* (001)-oriented W2Si surface [P4/nmm, No. 129], slab: large: r²SCAN energy of adsorption of H2O (r²SCAN meta-GGA) -0.31 eV, energy of adsorption of NH3 (r²SCAN meta-GGA) -0.79 eV, r²SCAN relative adsorption energy ΔΔE_ads(H2O − NH3) 0.48 eV